Calculated properties

Au₁₅AgSn₄ (P4/mmm, No. 123) | HISS | unit cell volume (Z = 1) 371.3 Å³
MnIr₂ (Cmmm, No. 65) | BEEF-vdW | cell volume 168.4 Å³ | number of formula units Z 4
LuRu₅ (P6/mmm, No. 191) | PBE | cell volume 100.1 Å³ | number of formula units Z 1
LaPdCuGa (R3m, No. 160) | HSE06 | unit cell volume (hexagonal axes) 246.4 Å³ | number of atoms in the cell 12
Cd2SnO4 (Pbam) | HSE06 | conventional cell volume (14 atoms) 177.2 Å³ | volume per atom 12.66 Å³
Cs₂Sb₂Al₂O₇ (P3̄m1, No. 164) | r2SCAN+rVV10 | cell volume V 248.5 Å³ | number of atoms in the cell 13
Ta4CrW3N4 (I4mm) | HISS | conventional cell volume 285.3 Å³ | number of formula units Z 2
gamma-CuBr (F4̄3m, No. 216) | PBEsol | unit cell volume (8 atoms) 174.6 Å³ | volume per atom 21.82 Å³
MgIn₂GeN₄ (Pmn2₁, No. 31) | r2SCAN | cell volume (16 atoms) 217.6 Å³ | volume per atom 13.60 Å³
AlTe (Fm3̄m, No. 225) | BEEF-vdW | unit cell volume 204.8 Å³ | number of atoms in the cell 8
CsTaSe3 (P63mc) | PBEsol | volume of the conventional unit cell 294.7 Å³ | number of atoms in the cell 10
In₅As₃Sb₂ (C2, No. 5) | PBE | volume of the conventional unit cell 644.8 Å³ | number of formula units Z 2
Rh₂SnPb₃ (Fmm2, No. 42) | r2SCAN | volume of the conventional unit cell (24 atoms) 517.6 Å³
MgNbO₃ (P1̄, No. 2) | r2SCAN | unit-cell volume (Z = 2) 110.8 Å³
HfO₂ (P4₂/nmc, No. 137) | PBEsol | volume of the conventional unit cell 65.38 Å³ | number of atoms in the cell 6
Lu₂MnAg₅B₂ (P4/mbm, No. 127) | PBE | volume of the unit cell 333.0 Å³ | number of atoms in the cell 20
La₃AlO₆ (Cmc2₁, No. 36) | r2SCAN | cell volume 622.0 Å³ | number of atoms in the cell 40
LaYInCd (F-43m) | SCAN+rVV10 | unit cell volume (16 atoms) 447.5 Å³ | volume per atom 27.97 Å³
Si7C (P-43m) | HSE06 | unit cell volume 137.6 Å³ | number of formula units Z 1
CaLaY3Si3O13 (P63) | r2SCAN | unit cell volume 526.7 Å³ | number of formula units Z 2 | volume per atom 12.54 Å³
WPt₃ (Pmmn, No. 59) | r2SCAN | volume of the conventional unit cell (8 atoms) 121.8 Å³ | volume per atom 15.22 Å³
Hf₂ZrPbB₅ (P6̄m2, No. 187) | PBEsol | unit cell volume 222.1 Å³ | number of formula units Z 2
In₃CrO₆ (R3̄, No. 148) | r2SCAN+U | unit-cell volume (hexagonal axes) 734.4 Å³ | number of formula units Z 6
Ga₂AlPTe₃ (Cm, No. 8) | PBEsol | cell volume V 379.1 Å³ | number of formula units Z 2